B1 MgSe, -2% biaxial strain in the (001) plane
functional: r2SCAN
total energy per atom referenced to zero strain: 7.884 meV atom⁻¹
average in-plane normal stress (+ tensile, − compressive): -3.220 GPa

Hf4RhIn (space group P4/mmm), +2.4% biaxial strain in the (001) plane
functional: r2SCAN
remark: doubtful
total energy per atom referenced to zero strain: 8.808 meV atom⁻¹

In4BNP4 (space group R3m), -2.4% uniaxial strain along [0001]
functional: PET-OMat-S+D3(BJ) (machine-learned potential)
total energy per atom referenced to zero strain: 5.549 meV atom⁻¹
uniaxial stress (tension positive): -3.592 GPa

MgZnO2 (space group P3m1), -1% biaxial strain in the (0001) plane
functional: PBEsol
total energy per atom referenced to zero strain: 1.777 meV atom⁻¹
average in-plane normal stress (+ tensile, − compressive): -2.067 GPa

Al4Ga4TeSe7 (space group P3m1), +2% uniaxial strain along [11-20], other dimensions held
functional: r2SCAN+D3(BJ)
total energy per atom referenced to zero strain: 3.020 meV atom⁻¹
uniaxial stress (tension positive): 1.865 GPa

hexagonal GeO2, +0.8% uniaxial strain along [1-100]
functional: MACE-MPA-0+D3(BJ) (machine-learned potential)
total energy per atom referenced to zero strain: 0.150 meV atom⁻¹
uniaxial stress (tension positive): 0.435 GPa

NiPdO2 (space group R-3m), +0.5% biaxial strain in the (0001) plane
functional: MACE-MPA-0 (machine-learned potential)
total energy per atom referenced to zero strain: 0.297 meV atom⁻¹
average in-plane normal stress (+ tensile, − compressive): 0.839 GPa

rhombohedral Sb2Te3 (space group R-3m), +1.2% shear strain between [1-100] and [11-20]
functional: vdW-DF2
total energy per atom referenced to zero strain: 0.357 meV atom⁻¹
shear stress component: 0.250 GPa